compound	symmetry	method	result
BaSrPt10	P6/mmm, hexagonal	PET-MAD-S 1.6 (machine-learned potential)	cell volume 227.4 Å³; number of formula units Z 1; volume per atom 18.95 Å³
HfNbCN	P4/mmm, tetragonal	r2SCAN	cell volume 46.04 Å³; number of formula units Z 1